Computed values

With DFT (PBEsol), we obtain for BeTe (beryllium telluride) (F-43m) a cell volume V of 176.8 Å³ and a number of atoms in the cell of 8.